melt-quenched amorphous 30.1La2O3–60.1SiO2–9.8Y2O3 (mol%) by DFT (r2SCAN) (remark: a learned potential made the glass) → formation energy per atom -3.429 eV/atom
monoclinic Ti8C3N4 (space group C2/m) by DFT (r2SCAN) → elastic shear modulus 182 GPa, tensile modulus 441 GPa, lateral contraction ratio ν 0.21, density 5.08 g/cc, B 256 GPa, universal anisotropy index A^U 0.01
F-43m ScNiBi(110) on Fm-3m GeTe(100) by r2SCAN+rVV10 with HSE06 band edges → valence band offset of the film with respect to the substrate -0.0392 eV, conduction band offset of the film with respect to the substrate -0.116 eV
CoCu8 (space group I4/mmm), (001) surface, 5.3 Å film by DFT (r2SCAN) (remark: doubtful) → electronic density of states near the Fermi level (within about 0.2 eV) 0.455 states/eV per atom
La2ZnNiS6 (space group P21/c) by r2SCAN+rVV10 → largest atom-resolved magnetic moment 1.36 Bohr magnetons, magnetisation μ0M 0.00 T, FM stabilisation energy against the most favourable competing order -66.8 meV per magnetic atom
orthorhombic ZnAlON (space group Pmc21) by r2SCAN with spin–orbit coupling → intrinsic a-axis conductivity normalised by the relaxation time τ at 900 K 0.00061 ×10¹⁸ per Ω m s, b-axis electrical conductivity per relaxation time σ/τ of the undoped material at 900 K 0.00035 ×10¹⁸ per Ω m s, ratio of c-axis electrical conductivity to relaxation time at 900 K without doping 0.00037 ×10¹⁸ per Ω m s
orthorhombic CsGaH4 (space group Pnma) by DFT (r2SCAN) → energy above the ground-state hull 0.0 meV atom⁻¹, atomisation energy per atom 2.42 eV/atom, density 2.96 g/cc
ZrRuCoGa (space group F-43m) by DFT (PBEsol) → directionally averaged resistivity–mean free path product 73.97 10⁻¹⁶ Ω m², Poisson's ratio (Voigt–Reuss–Hill average) 0.306, polycrystalline P-wave velocity 5.845 km s⁻¹, shear sound speed (polycrystalline) 3.092 km s⁻¹, Debye temperature from elastic constants 424.4 K, average Fermi velocity 3.444 10⁵ m/s
tetragonal Hf2AlGe4 (space group P-4m2) by DFT (r2SCAN) → number of 5d electrons per hafnium atom in filled states 3.2, occupied Hf 5d band center relative to the Fermi level -2.57 eV, number of 3p electrons per aluminum atom in filled states 2.1, occupied Al 3p band center relative to the Fermi level -4.28 eV, number of 4s electrons per germanium atom in filled states 1.3, occupied Ge 4s band center relative to the Fermi level -8.73 eV
Fe2Pd6Sb (space group Fmmm) by DFT (r2SCAN) → number of 3d electrons per iron atom in filled states 6.4, occupied Fe 3d band center relative to the Fermi level -3.91 eV, number of 4d electrons per palladium atom in filled states 9.4, occupied Pd 4d band center relative to the Fermi level -3.04 eV, number of 5s electrons per antimony atom in filled states 1.5, occupied Sb 5s band center relative to the Fermi level -10.59 eV
orthorhombic LaYCo (space group Immm), +1.6% uniaxial strain along [100] by DFT (r2SCAN) → minimum optical phonon frequency ω_min at the Γ point (imaginary modes negative) 52.49 1/cm
orthorhombic Cu5AuZn6 (space group Cmmm) by DFT (r2SCAN) → Drude plasma frequency 8.49 eV, root-mean-square Fermi velocity 12.2 ×10⁵ m/s, ρ0 × λ 8.58 ×10⁻¹⁶ Ω m², lowest plasma frequency ωp 8.27 eV, ħω_p (max) 8.64 eV, resistivity scaling figure of merit ρλ for the best axis 8.25 ×10⁻¹⁶ Ω m²